First-principles data

Compound & Space group & Theory & Remark & Result \\
\hline
antiperovskite Ba₃SnO & - & r2SCAN+rVV10 & has imaginary modes; may be too low, without LO-TO splitting & highest phonon frequency ω_max 305 cm^-1 \\
BaAg₂GeSe₃S & P1 & r2SCAN+rVV10 & - & highest phonon frequency ω_max 389 cm^-1; highest long-wavelength LO phonon frequency ωLO 389 cm^-1; average phonon frequency ⟨ω⟩ 134 cm^-1; TD derived from the average phonon frequency 257 K; largest phonon band gap 83 cm^-1; vibrational energy at 0 K 24.9 meV atom⁻¹ \\
InCr₂F₆ & C2 & r2SCAN+U & - & highest phonon frequency ω_max 578 cm^-1; highest long-wavelength LO phonon frequency ωLO 578 cm^-1; average phonon frequency ⟨ω⟩ 256 cm^-1; TD derived from the average phonon frequency 492 K; largest phonon band gap 43 cm^-1; vibrational energy at 0 K 47.7 meV atom⁻¹ \\
NaLi2AsO4 & Pmn21 & r²SCAN & - & highest phonon frequency ω_max 899 cm^-1; highest long-wavelength LO phonon frequency ωLO 899 cm^-1; average phonon frequency ⟨ω⟩ 398 cm^-1; TD derived from the average phonon frequency 764 K; largest phonon band gap 222 cm^-1; vibrational energy at 0 K 74.1 meV atom⁻¹ \\
HgCd₂O₃ & Imm2 & r²SCAN & may be too low, without LO-TO splitting & highest phonon frequency ω_max 466 cm^-1 \\
VW₄Se₁₀ & R3m & r2SCAN+rVV10 & may be too low, without LO-TO splitting & highest phonon frequency ω_max 362 cm^-1 \\
Zr4O5N2 & I4cm & r²SCAN & - & highest phonon frequency ω_max 767 cm^-1; average phonon frequency ⟨ω⟩ 377 cm^-1; TD derived from the average phonon frequency 724 K; largest phonon band gap 15 cm^-1; vibrational energy at 0 K 70.2 meV atom⁻¹; constant-volume specific heat (Cv, 298 K) 0.434 J/(g K) \\